crystal, space group, method, ratio of POP to total scattering rate for electrons in the pristine crystal at T = 900 K [%], "thermoelectric power factor (PF) anisotropy ratio, best/worst axis, with electron doping optimised for the best axis (AMSET, T = 900 K)", "(S²σ)_max along the best-performing axis (n-type, T = 900 K, AMSET) [μW/(cm K²)]", electrical conductivity σ calculated with AMSET for 10¹⁹ cm⁻³ electron doping at 900 K [S/cm], electron mobility at n = 10¹⁹ cm⁻³ and 900 K (AMSET) [cm²/(V s)]
MgZnS2, P-4m2, "AMSET without the carriers' screening of phonons (r2SCAN's bands fitted to HSE06's, with spin-orbit coupling)", 96, 1.0, 3.8, 43, 27